* Cu2CdSiTeS3 in #8: DFT (r2SCAN) (remark: signs depend on the cell's orientation) electro-optic tensor element r42 0.65 pm/V, electro-optic tensor element r21 -0.60 pm/V, electro-optic tensor element r62 -0.44 pm/V, electro-optic tensor element r23 0.36 pm/V
* MgRu2O5 in C2/m: DFT (r2SCAN) atomic volume 10.3 Å³/atom
* TiFeCoAl in #216: DFT (r2SCAN) C11 405 GPa, C12 108 GPa, C44 150 GPa
* Co3Ga2Al2 in #166: DFT (r2SCAN) 3d-projected electron count per Co site in the occupied bands 8.0, occupied Co 3d band center relative to the Fermi level -1.90 eV, 4s-projected electron count per Ga site in the occupied bands 1.1, occupied Ga 4s band center relative to the Fermi level -7.10 eV, 4p-projected electron count per Ga site in the occupied bands 2.3, occupied Ga 4p band center relative to the Fermi level -3.85 eV
* ordered In0.5Ga2.5BP4 in #160, in the InGa5B2As8 lattice: DFT-PBEsol (remark: without LO-TO splitting) highest optical phonon frequency at Γ 644 1/cm
* thortveitite (Sc2Si2O7) in #12: HSE06+BSE EB of the lowest-lying direct exciton 1.167 eV, first bright exciton energy EX 5.809 eV, n at 589 nm including e–h interaction 1.907; vs measured: refractive index = 1.793 (thortveitite, single crystal, at 589 nm, middle principal value)
* CdGaSbS in #160: r2SCAN+rVV10 vibrational Helmholtz energy A_vib at 50 K 29 meV per atom, vibrational Helmholtz energy A_vib at 100 K 23 meV per atom, vibrational Helmholtz energy A_vib at 298 K -33 meV per atom, vibrational Helmholtz energy A_vib at 600 K -179 meV per atom, vibrational Helmholtz energy A_vib at 1000 K -432 meV per atom
* ordered Bi2Te1.5S1.5 in #8: r2SCAN+D3(BJ) enthalpy of formation -0.32 eV per atom